Simulation summary

At the r²SCAN level, YPd4Ge2 (space group P4_2/mnm) shows a hyperbolic window width of 0.00 eV and an average interband ε₂ between 800 and 2500 nm of 44. According to r²SCAN, LuFe4Al8 (space group I4/mmm) has an elastic tensor component C11 of 288 GPa, an elastic tensor component C12 of 39.0 GPa, an elastic tensor component C13 of 43.4 GPa, an elastic tensor component C33 of 271 GPa, an elastic tensor component C44 of 73.1 GPa and an elastic tensor component C66 of 79.5 GPa. According to r²SCAN, In4SnGeS2 (space group I-4) has a max. Γ phonon freq. (computed cell) of 232.9 cm^-1 and an alloy formation enthalpy from the I-42d parent compounds In2SnS and In2GeS of 7.160 meV atom⁻¹. At the r2SCAN+rVV10 level, cubic YB6 (110) deposited on orthorhombic SrHfO3 (001) (remark: this method failed a lab check: work of separation) shows an interfacial work of separation of 2.10 J/m2. According to r2SCAN+rVV10, C17H18Br2N2O (space group C2/c) has an E_form of -0.1 eV/atom. At the HSE06 level, Ti2N2Se (space group P-3m1) shows an E_form of -1.4 eV/atom. According to r2SCAN shifted to the HSE06 gap, CaNiOTe (space group P2_1/m) has a calculated excess of the optical onset over the energy gap of 0.20 eV, a direct absorption edge (α = 10 μm⁻¹) of 1.60 eV and a limiting efficiency of a 0.5-micrometre-thick solar cell based on the direct absorption spectrum of 26.4 %. According to r²SCAN, Sc6PSb5 (space group C2/m) has a volume per atom of 24 Å³/atom. At the r2SCAN+rVV10 level, Ba2OTe (space group Cmcm) shows a per-atom electron population of the occupied Te(5p) states of 5.3 and a VBM-referenced center of mass of the occupied Te 5p partial DOS of -1.21 eV. At the r²SCAN level, Zr2Co3Zn (space group R-3m) shows an E_form of -0.2 eV/atom. According to HSE06 + spin-orbit coupling, free carriers (electrons) in Tl2CS3 (space group C2/c) has an absolute Seebeck coefficient S(T = 900 K) at doping level N = 1e+18 cm⁻³ of -706 uV/K, an absolute Seebeck coefficient S(T = 900 K) at doping level N = 1e+19 cm⁻³ of -508 uV/K, an absolute Seebeck coefficient S(T = 900 K) at doping level N = 1e+20 cm⁻³ of -312 uV/K and an absolute Seebeck coefficient S(T = 900 K) at doping level N = 1e+21 cm⁻³ of -128 uV/K. According to r2SCAN with independent particles and G0W0's gap, at 589 nm, Ga2TeS2 (space group I4_1md) (gap: G0W0, wavelength: 589, thickness: 500) has a refractive index at 589 nm (for photon energies below the direct gap) of 2.48 and a birefringence Δn at 589 nm for a photon energy below the direct gap of 0.013.